Computed values

According to r²SCAN, quaternary Heusler MnCoNiSn (#216) has a net magnetic moment of 5.97 μB per formula unit.
According to r²SCAN, Rb2Fe4O9 (#166) (remark: the magnetic order is undecided) has a net magnetic moment of 2.00 μB per formula unit.